DFT results

| Compound | Space group | Case | Method | Remark | Seebeck coefficient at 600 K (doping 1e+18 per cm³) [μV/K] | Seebeck coefficient at 600 K (doping 1e+19 per cm³) [μV/K] | Seebeck coefficient at 600 K (doping 1e+20 per cm³) [μV/K] | Seebeck coefficient at 600 K (doping 1e+21 per cm³) [μV/K] |
|---|---|---|---|---|---|---|---|---|
| Hg2CdS3 | No. 9 | p-type conduction | r2SCAN + SOC | The undoped crystal's own electrons and holes change the coefficient by 10 μV/K or more up to 10¹⁹ per cm³ at 600 K and up to 10¹⁹ at 900 K, and the second set's often at heavier doping and lower temperature too. Those values, of which some even have their sign reversed, hang on the gap, and on giving electrons and holes the same relaxation time. r2SCAN usually makes a gap too narrow. HSE06 gives these bands a gap of 0.94 eV | 13 | 445 | 275 | 105 |